We ran r2SCAN on MnCo₁₀Ga₉ [#87] and found that its unit-cell volume (Z = 2) is 467.2 Å³.

When Ti₂Ni₂GeSi [#31] is calculated with MACE-MPA-0 (machine-learned potential), the cell volume V is 164.4 Å³ and the number of atoms in the cell is 12.

When ScZr4In5 [P4/mmm] is calculated with r2SCAN, the unit cell volume is 219.5 Å³ and the number of formula units Z is 1.

When Al₃AsSb₂ [#156] is calculated with LDA, the cell volume V (6 atoms) is 157.9 Å³.

We ran PET-OMAD-S (machine-learned potential) on SrPdCuGe₂ [#119] and found that its volume of the conventional unit cell is 187.3 Å³, its number of atoms in the cell is 10 and its volume per atom is 18.73 Å³.

When Tl₂Ag₃InTe₄ [#31] is calculated with r²SCAN+rVV10, the volume of the unit cell is 590.2 Å³ and the number of formula units Z is 2.

We ran PBE on LiI [P63mc] and found that its unit-cell volume is 133.6 Å³ and its number of atoms in the cell is 4.

When ScInN₂ [#123] is calculated with PBEsol, the unit-cell volume is 47.51 Å³ and the number of formula units Z is 1.